hexagonal N$_6$Nb$_5$ [#193], Re in dilute solid solution / r2SCAN meta-GGA / Re solution enthalpy: 1.01 eV / solution energy of Re at the solubility limit: 1.01 eV / relaxation volume of the Re solute: -0.7 Å³